With r2SCAN with HSE06's opening, we obtain for amorphous SiO2/largely crystalline HfO2 with an oxide layer of 75% V and 25% Be (remark: a learned potential made the glass) a calculated slab energy gap (E_c − E_v) of 3.039 eV.